AgCu3Sr2Ge4 (space group P-4m2) by r²SCAN => bulk modulus B_0 77 GPa
Rh5CoSc6 (space group Cmmm) by r²SCAN => bulk modulus B_0 141 GPa
Cu4RbFr3 (space group Pmmm), in the Fr3RbAu4 lattice by PET-MAD-S 1.6 (machine-learned potential) => bulk modulus B_0 13 GPa
Zn2Si2AsP3 (space group C2) by r2SCAN+rVV10 => bulk modulus B_0 92 GPa
LiSCN (space group Pnma) by r²SCAN => bulk modulus B_0 23 GPa
In3Cd7Rb4Sb13 (space group R3m) by r2SCAN+rVV10 => bulk modulus B_0 40 GPa
FeNaO2 (space group Pna2_1) by r2SCAN+U => bulk modulus B_0 77 GPa
Sn4Ni2Co (space group R-3m) by r²SCAN => bulk modulus B_0 102 GPa
WScMg2O6 (space group P1) by r2SCAN+U => bulk modulus B_0 174 GPa
Cu4Te2SCl (space group I-42m) by r²SCAN => bulk modulus B_0 60 GPa
ZnCdMg4O6 (space group P-3m1) by GGA-PBEsol => bulk modulus B_0 160 GPa
RuMnTa6 (space group I4/mmm) by r²SCAN => bulk modulus B_0 231 GPa
Rb6O2ClBr (space group Cmmm) by MACE-MPA-0 (machine-learned potential) => bulk modulus B_0 19 GPa
KC4O3SF9 (space group P-1) by r2SCAN+rVV10 => bulk modulus B_0 18 GPa
VTi3Mg4N8 (space group R-3m) by r²SCAN => bulk modulus B_0 213 GPa
Nb4VSn2 (space group R-3m) by SevenNet-0 (machine-learned potential) => bulk modulus B_0 139 GPa
BiYCs3Sb (space group Pmmm) by r²SCAN => bulk modulus B_0 11 GPa
Gd3WO9B (space group P6_3) by r²SCAN => bulk modulus B_0 134 GPa
In2Ga2Se3Te (space group Pm) by r2SCAN+D3(BJ) => bulk modulus B_0 27 GPa
CrTi2B2 (space group P4/mbm) by r²SCAN => bulk modulus B_0 209 GPa
C40 NbGe2 by r²SCAN => bulk modulus B_0 155 GPa
LaRhAuAl2 (space group P4/nmm) by r²SCAN => bulk modulus B_0 110 GPa
PtB (space group R-3m) by r²SCAN => bulk modulus B_0 204 GPa
Al7Au3Tb (space group R-3c) by r²SCAN => bulk modulus B_0 114 GPa
hexagonal NiMg2 by r²SCAN => bulk modulus B_0 71 GPa
Nb3TaN4O4 (space group Cm) by GGA-PBEsol => bulk modulus B_0 221 GPa
WLi4O5 (space group P-1) by r²SCAN => bulk modulus B_0 94 GPa
Cr5O10P2 (space group P-1) by r2SCAN+U => bulk modulus B_0 68 GPa
Al12Si (space group Im-3) by r²SCAN => bulk modulus B_0 80 GPa
TiIr2Ge (space group I4/mmm) by r²SCAN => bulk modulus B_0 255 GPa
Ga2Rh3Mo (space group P4/mmm) by r²SCAN => bulk modulus B_0 240 GPa
Cs2TeO3 (space group P321) by r2SCAN+rVV10 => bulk modulus B_0 24 GPa